Formula; Method; Bare conduction-electron plasma energy Ep [eV]; Lowest bulk plasmon energy [eV]; Quasi-static Q_LSPR (−ε1/ε2) at 633 nm; Solar absorptance αs (opaque) [%]; Luminous transmittance of a 10 nm thick film [%]; Mean ε2 over 800–2500 nm (interband only, no Drude term)
bismuth-V; r2SCAN+rVV10; 10.57; 15.49; 1.4; 16; 18; 19